First-principles data

Within PET-OMat-S (machine-learned potential), cubic spinel zinc indate is found to have a unit cell volume of 741.9 Å³, a number of formula units Z of 8 and a volume per atom of 13.25 Å³.